Computed values

2H-MoSeS (space group P63mc) by r2SCAN+rVV10 → volume 19.3 Å³ per atom
Se-Si-Te glass (18 at.% Si and 8 at.% Te, balance Se) by r2SCAN with HSE06's shift (remark: a learned potential made the glass; this method failed a lab check: Tauc gap, between like materials) → calculated Tauc gap 1.387 eV
glassy Co-Y (11 at.% Y, balance Co) by DFT-r2SCAN (remark: a learned potential made the glass) → density 8.036 g/cm³, formation energy 0.055 eV/atom
orthorhombic Ni2TiZr2 (space group Immm, orthorhombic) by DFT-r2SCAN → plasma frequency 3.66 eV, rms Fermi velocity 2.65 ×10⁵ m/s, resistivity times mean free path 10.3 ×10⁻¹⁶ Ω m², lowest plasma frequency 3.34 eV, highest plasma frequency 3.82 eV, resistivity times mean free path along best axis 9.11 ×10⁻¹⁶ Ω m²
GdB6 on AlGaN2(0001) by r2SCAN with HSE06 band edges (remark: this method failed its lab check; 4f levels left out) → electron barrier 0.38 eV, hole barrier 3.81 eV
orthorhombic GaIn4Sr (space group Cmcm, orthorhombic) by DFT-r2SCAN → quadrupole coupling size (Ga) 4.82 MHz, highest NQR line (Ga) 2.64 MHz
tetragonal Co2O5P (space group I4_1/amd, tetragonal) by DFT-r2SCAN → formation energy -1.75 eV per atom
orthorhombic AlCuCa (1 0 0) surface (space group Pnma, orthorhombic), 10.5 Å slab by GAM → density of states within about 0.2 eV of the Fermi level 0.485 states/eV per atom
film of cubic TiN(100) on tetragonal Ca4As2O(001) by r2SCAN+rVV10 with HSE06 band edges (remark: this method failed a lab check: a barrier's change between two metals on one substrate) → electron barrier 0.560 eV, hole barrier 1.30 eV
rhombohedral Co3B7O13I (space group R3c, rhombohedral), T/K = 600 by r2SCAN+U → cubic forces at classical thermal displacements percent of harmonic 14, four phonon percent of heat carrying phonons scattering 11, tunnelling percent of conductivity 29
tetragonal Ag3Ni12Co (space group P4/mmm, tetragonal) by PBEsol+DMFT → largest lasting moment of a d shell in the paramagnet 1.349 μB, largest instantaneous moment of a d shell 1.758 μB, mass enhancement of the quasiparticles 2.741
monoclinic GaY5S5 (space group C2/m, monoclinic) by DFT-r2SCAN → elastic constant (C46) -0.9 GPa